Benchmark for orthorhombic Cu2GeSe3

Formation energy
- calculated, AM05: -0.134 eV/atom
- calculated, PBEsol: -0.231 eV/atom
- calculated, PET-MAD-S 1.6 (machine-learned potential): -0.292 eV/atom
- calculated, SevenNet-l3i5 (machine-learned potential): -0.25 eV/atom
- calculated, HSE06: -0.351 eV/atom
- calculated, PET-OMAD-S (machine-learned potential): -0.231 eV/atom
- calculated, rev-vdW-DF2: -0.207 eV/atom
- calculated, PBE: -0.251 eV/atom
- calculated, vdW-DF2: -0.274 eV/atom
- calculated, r2SCAN+rVV10: -0.282 eV/atom
- calculated, PET-OMat-S (machine-learned potential): -0.245 eV/atom
- calculated, MACE-MPA-0 (machine-learned potential): -0.253 eV/atom
- calculated, LDA: -0.229 eV/atom
- calculated, r2SCAN: -0.294 eV/atom
- lab: -173.9 kJ/mol, or -0.3004 eV/atom (formation enthalpy, 298 K, EMF)
- lab: -174.5 kJ/mol, or -0.3014 eV/atom (formation enthalpy, 298 K, EMF)

Longitudinal speed of sound
- calculated, r2SCAN: 4.35 km/s
- calculated, PBEsol: 4.349 km/s
- calculated, PET-OMAD-S (machine-learned potential): 4.181 km/s
- lab: 4.02 km/s (298 K, ultrasonic)

Heat capacity at 300 K
- calculated, PET-OMAD-S (machine-learned potential): 143.3 J/(K mol Cu2GeSe3)
- calculated, r2SCAN, quasi-harmonic to first order, at constant pressure, with the electrons' part, if any: 144.6 J/(K mol Cu2GeSe3)
- calculated, PBEsol: 143.9 J/(K mol Cu2GeSe3)
- lab: 148 J/(mol K) (heat capacity, 300 K)